compound, symmetry, functional, result
Cu2ZnSbSe4, I-42m, r2SCAN, magnetic moment per formula unit 0.00 μB
WO₃, No. 227, r2SCAN, magnetic moment per formula unit 0.00 μB
γ′-Fe₄N, No. 221, PBEsol, magnetic moment per formula unit 7.71 μB
CdCN₂, No. 166, HSEsol, net magnetic moment per formula unit 0.00 μB